Computed values

KLaBe4N4 (P4/mcc) / r²SCAN / unit cell volume (20 atoms) 237.8 Å³ / volume per atom 11.89 Å³
Ce2MnN2Cl2 (I4/mmm) / MACE-MPA-0 (machine-learned potential) / cell volume V 242.0 Å³ / number of atoms in the cell 14
TlHCl (I4/mmm) / PBEsol (remark: doubtful: two programs disagree under PBEsol) / cell volume 333.1 Å³ / number of atoms in the cell 12 / volume per atom 27.76 Å³
body-centered cubic lithium metal / PBEsol / unit cell volume (2 atoms) 40.47 Å³
RbMnF4 (P21/c) / r²SCAN / unit cell volume (Z = 2) 184.1 Å³
Fe3RuPtNi (P3m1) / LDA (remark: not the ground state) / conventional cell volume (Z = 1) 70.54 Å³
AgCdGaTe3 (Cm) / r²SCAN / volume of the unit cell 386.9 Å³ / number of formula units Z 2 / volume per atom 32.24 Å³
TaInO2 (R-3m) / vdW-DF-C09 / cell volume (hexagonal axes, 12 atoms) 173.5 Å³
VZn2Al (C2/m) / HSE06 / unit cell volume 111.3 Å³ / number of formula units Z 2
IrCu (Pm-3m) / PBEsol / volume of the conventional unit cell (2 atoms) 25.36 Å³
SrTcO3 (C2/m) / r²SCAN / unit cell volume (20 atoms) 300.4 Å³ / volume per atom 15.02 Å³
aluminum antimonide (AlSb) (P63/mmc) / r²SCAN / unit cell volume 93.44 Å³ / number of atoms in the cell 4
Sr3PbTe4 (P4/mmm) / r²SCAN / conventional cell volume (8 atoms) 296.4 Å³ / volume per atom 37.05 Å³
Nb2Pd (I4/mcm) / HSE12 / cell volume (12 atoms) 206.5 Å³
Y4Au2ZnGa (R-3m) / r2SCAN+rVV10 / unit-cell volume (hexagonal axes) 546.6 Å³ / number of atoms in the cell 24
MgCd2S2Te (P3m1) / PET-MAD-S 1.6 (machine-learned potential) / conventional cell volume (6 atoms) 165.2 Å³
Mn6C (P-31m) / LDA / volume of the conventional unit cell (Z = 1) 66.85 Å³
Y4Ir3Au (P4/mmm) / PBEsol / cell volume 161.0 Å³ / number of formula units Z 1
Ag13OsO6 (Fm-3c) / r²SCAN / conventional cell volume (160 atoms) 2301 Å³
HgBe3S2Te2 (R3m) / PET-OMat-S (machine-learned potential) / unit cell volume (hexagonal axes, Z = 3) 568.7 Å³
Pb5Sn4Te10 (C2/m) / r²SCAN / volume of the conventional unit cell 1294 Å³ / number of atoms in the cell 38
InAlBi2 (Pmmn) / r²SCAN / unit-cell volume 222.8 Å³ / number of atoms in the cell 8
Hf2SiAs3 (P-4m2) / r²SCAN / conventional cell volume (6 atoms) 108.7 Å³
Li2MgPb (Fm-3m) / r²SCAN / unit cell volume (Z = 4) 309.8 Å³
ZrTi3PdAu (I4/mmm) / r²SCAN / unit cell volume 421.2 Å³ / number of atoms in the cell 24
In2GaAlAs4 (Pm) / HISS / cell volume V (8 atoms) 201.2 Å³ / volume per atom 25.15 Å³
RbHoBr4 (C2/c) / r2SCAN+rVV10 / unit cell volume 1050 Å³ / number of atoms in the cell 24
ScAg2In (Fm-3m) / PBE / unit cell volume (Z = 4) 314.8 Å³
CuTe2I (P21/c) / r2SCAN+rVV10 / unit cell volume 504.0 Å³ / number of formula units Z 4
Cs2Fe(CO3)2 (C2/m) / r2SCAN+U / cell volume V 341.4 Å³ / number of atoms in the cell 22
Na2Y2UTe6 (C2/m) / r2SCAN+rVV10 / unit-cell volume 739.9 Å³ / number of atoms in the cell 22
CuNiO2 (C2/m) / r²SCAN (remark: doubtful) / volume of the unit cell (8 atoms) 76.27 Å³